Computed values

compound	space group	theory	result
RuSi2	Fm-3m	GGA-PBEsol	cell volume (12 atoms) 180.1 Å³
FeSbO4	Cmmm	r²SCAN+U	conventional cell volume 133.4 Å³; number of atoms in the cell 12
ordered PdGe0.5Si0.5	Fm-3m	GGA-PBEsol	unit cell volume (16 atoms) 232.4 Å³
NaCu3S2	P-3m1	r²SCAN	volume of the unit cell (6 atoms) 123.8 Å³